Calculated properties

r2SCAN gives HfTa3CN3 (space group Pm-3m) (keeping the HfZr3CN3 lattice) a mean density of states in a window of roughly ±0.2 eV centred on EF of 0.447 states/eV per atom.